First-principles data

Formula; Symmetry; Functional; Remark; Daylight transmittance of a metal's 10 nm film by DMFT [%]; Paramagnet's gap in DMFT's optics [eV]; Weight of the conductivity under 0.5 eV by DMFT, as a share of the bands' [%]; Absorption coefficient at 5000 nm by DMFT [per μm]; Reflectance at 5000 nm by DMFT [%]; Solar absorptance of a flat surface by DMFT [%]
ErMn2B6; Immm; r²SCAN+DMFT at 600 K with a fixed double counting; 4f levels left out; 30; 0.0; 90; 27.1; 84; 44.3